{"formula": "UH2O4", "sg": "Cmce", "case": "+1% biaxial strain in the (100) plane", "xc": "GGA-PBEsol", "remark": "without LO-TO splitting", "top zone-centre optical mode [1/cm]": 3254}